{"compound": "Mg7SiN6", "space_group": "Ibam", "method": "r2SCAN", "single-crystal elastic constant C44 [GPa]": 88.5, "single-crystal elastic constant C55 [GPa]": 104, "single-crystal elastic constant C66 [GPa]": 83.8}